Cu7Au3Ga4 in C2/m was studied in r²SCAN, where its energy above hull (E_hull) equals 58 meV per atom, its cohesive energy per atom equals 3.56 eV/atom, its DOS at E_F equals 0.28 per eV per atom, its bare Sommerfeld coefficient equals 9.1 mJ/(mol K²), its mass per unit volume equals 11.14 g/cm^3 and its heat of formation with spin-orbit effects included equals -0.079 eV/atom.